Computed values

compound  symmetry  functional  result
orthorhombic nickel disilicide  Pnnm, No. 58  LDA  conventional cell volume (Z = 2) 78.61 Å³
tetragonal carbon ditelluride  P4₂/mnm, No. 136  rVV10  conventional cell volume 210.4 Å³; number of formula units Z 2